Simulation summary

r2SCAN with HSE06 band edges run on Ba1 O7 P2 Zn1 (P-1), V_{Ba} (remark: further charges may be stable) finished: transition level above valence band (+1/0) = 0.34 eV, transition level below conduction band (+1/0) = 6.17 eV, transition level above valence band (-1/-2) = 2.01 eV, transition level below conduction band (-1/-2) = 4.50 eV
r2SCAN+U run on Cr1 Mg2 O8 Ta2 (P-1) finished: energy above hull = 63 meV/atom, density = 6.62 g/cm³, formation energy with spin-orbit coupling = -2.967 eV/atom
r2SCAN+D3(BJ) run on Bi2 Nb1 O8 Ta1 (C2) finished: volume = 13.0 Å³ per atom
hybrid DFT (HSE06) run on Co1 Ge1 O6 Y2 (P21/c) finished: calculated band gap = 4.42 eV